Calculated properties

formula  symmetry  method  E_above_hull [meV atom⁻¹]  E_coh [eV per atom]  density of states at the Fermi energy [per eV per atom]  bare linear specific-heat coefficient γb [mJ/(mol K²)]  density [g/cm3]  formation energy per atom including spin-orbit coupling [eV per atom]
Au9Zn4  I4/m, tetragonal  DFT-r2SCAN  11  2.98  0.27  8.5  15.82  -0.164
Ba2Rh4BiSb3  P-4m2, tetragonal  DFT-r2SCAN  40  4.29  0.68  16.0  8.85  -0.698